Computed values

| formula | space group | system | functional | remark | result |
|---|---|---|---|---|---|
| lithium tantalum oxide (LiTa3O8) | C2/c | Li self-interstitial (Li_i), in the growth that favours it most | r²SCAN with HSE06 band edges | further charges may be stable | formation energy (E_F = E_g/2) -0.95 eV |
| Mg (0001) [P6_3/mmc] deposited on K2O (111) [Fm-3m] | - | - | r²SCAN+rVV10 with HSE06 band edges | this method failed a lab check: a barrier's change between two metals on one substrate | Schottky barrier Φ_n 2.53 eV; Schottky barrier Φ_p 0.681 eV |
| Ge0.1875Si0.8125/Sn0.03125Si0.96875 on Si0.5Ge0.5(001) | - | - | HSE06 + spin-orbit coupling | - | conduction-band offset (Sn0.03125Si0.96875 minus Ge0.1875Si0.8125) -0.073 eV; valence-band offset (Ge0.1875Si0.8125 minus Sn0.03125Si0.96875) 0.048 eV; calculated energy gap of Ge0.1875Si0.8125 0.849 eV; calculated energy gap of Sn0.03125Si0.96875 0.824 eV |
| HfSn3SSe7 | P3m1 | - | HSE06+D3(BJ) | - | ΔE_f -0.73 eV per atom |
| CdAlAsTe | R3m | - | mBEEF | - | ΔE_f -0.48 eV per atom |
| Ru2MnAl intermetallic | P4/mmm | - | r²SCAN | - | 4d-projected local density of states at the Fermi level per eV per ruthenium atom 0.80; 3d-projected local density of states at the Fermi level per eV per manganese atom 0.39; 3p-projected local density of states at the Fermi level per eV per aluminum atom 0.18 |
| magnesium niobium oxide (MgNb6O16) | P1 | no spin | r²SCAN | - | bulk modulus K 147 GPa |
| calcium hafnium oxide (Ca2HfO4) | Pbam | Ca vacancy defect (v_Ca), in the growth that favours it most | r²SCAN with HSE06 band edges | - | formation energy at the VBM for charge state +2 3.10 eV; formation energy at the VBM for charge state +1 3.67 eV; formation energy at the VBM for charge state -1 4.85 eV; formation energy at the VBM for charge state -2 6.10 eV |
| Ag2HgSiS4 | Pmn21 | F on S's site, site 2a at 0 0.39 0.87, in the growth that favours it most | r²SCAN with HSE06 band edges | - | formation energy at the VBM for charge state +1 -0.14 eV; formation energy at the VBM for charge state 0 1.19 eV; formation energy at the VBM for charge state -1 1.93 eV |
| ScGeBO5 | P6_3/mmc | - | r²SCAN | - | calculated band gap 3.71 eV |
| Ti8CN7 | Fm-3m | carbon–nitrogen anti-site defect pair, charge: 0 | r²SCAN | - | site-exchange energy for two neighboring atoms 0.02 eV |
| RbIn(SeO4)2 | R-3 | - | r²SCAN | without LO-TO splitting | highest-frequency Γ mode without LO–TO splitting 968 cm^-1 |
| Nb2InC MAX phase | P63/mmc | - | r²SCAN | - | real part of the dielectric constant at a wavelength of 633 nm 10; optical dielectric constant (imaginary part, 633 nm) 17 |
| barium bismuth oxide (Ba5Bi2O2) | P4/mmm | electron transport | r²SCAN + spin-orbit coupling | The undoped crystal's own electrons and holes change the coefficient by 10 μV/K or more up to 10¹⁸ per cm³ at 300 K, up to 10¹⁹ at 600 K and up to 10²⁰ at 900 K, and the second set's often at heavier doping and lower temperature too. Those values, of which some even have their sign reversed, hang on the gap, and on giving electrons and holes the same relaxation time. r2SCAN usually makes a gap too narrow. HSE06 gives these bands a gap of 0.16 eV | S (900 K, doping 1e+19 cm⁻³) -45 μV/K; S (900 K, doping 1e+20 cm⁻³) -123 μV/K |
| C14H14N2O | P-1 | - | r²SCAN+rVV10 | - | bulk modulus K 12 GPa |
| CaTiTeO6 | P312 | - | r²SCAN | signs depend on the cell's orientation | piezoelectric coefficient e14 0.12 C/m2; piezoelectric coefficient e22 0.10 C/m2 |
| SrAg2MgF6 | P21/c | electrons | r²SCAN + spin-orbit coupling | - | peak thermoelectric power factor per relaxation time at room temperature 3.0 ×10¹⁰ W/(m K² s); peak thermoelectric power factor per relaxation time at 600 K 8.4 ×10¹⁰ W/(m K² s); peak thermoelectric power factor per relaxation time at 900 K 15 ×10¹⁰ W/(m K² s) |
| Hg3GeO2F6 | P-3m1 | - | r²SCAN+rVV10 | - | cell volume per atom 16.0 Å³ per atom |
| Ca2Ge | Pnma | - | r²SCAN + spin-orbit coupling | The undoped crystal's own electrons and holes change the coefficient by 10 μV/K or more up to 10¹⁸ per cm³ at 600 K and up to 10¹⁹ at 900 K, and the second set's often at heavier doping and lower temperature too. Those values, of which some even have their sign reversed, hang on the gap, and on giving electrons and holes the same relaxation time. r2SCAN usually makes a gap too narrow. HSE06 gives these bands a gap of 0.74 eV | thermoelectric power of the undoped crystal at room temperature -201 μV/K; thermoelectric power of the undoped crystal at 600 K -159 μV/K; thermoelectric power of the undoped crystal at 900 K -163 μV/K |
| BiSbSe2Te | P21/m | at 3 GPa | vdW-DF-cx | - | cell volume per atom 27.4 Å³ per atom |
| indium sulfide | I4_1md | hole carriers | HSE06 + spin-orbit coupling | - | peak thermoelectric power factor per relaxation time at room temperature 12 ×10¹⁰ W/(m K² s); peak thermoelectric power factor per relaxation time at 600 K 23 ×10¹⁰ W/(m K² s); peak thermoelectric power factor per relaxation time at 900 K 27 ×10¹⁰ W/(m K² s) |
| sodium zirconium selenide (Na2ZrSe3) | C2/m | (0 1 0) surface plane, 12.0 Å film | GGA-PBEsol | - | conduction band minimum below the vacuum level 4.70 eV |
| CeZnAsN | R-3m | - | r²SCAN | - | 5d orbital population per Ce atom (occupied states) 1.8; DOS-weighted average of E − E_VBM over occupied Ce 5d states -2.99 eV; 4f orbital population per Ce atom (occupied states) 1.0; DOS-weighted average of E − E_VBM over occupied Ce 4f states -1.57 eV; 3d orbital population per Zn atom (occupied states) 10; DOS-weighted average of E − E_VBM over occupied Zn 3d states -7.25 eV |
| scandium antimonide | P6_3/mmc | - | r²SCAN+rVV10 | - | density of states at the Fermi level with spin-orbit coupling 0.17 per eV per atom |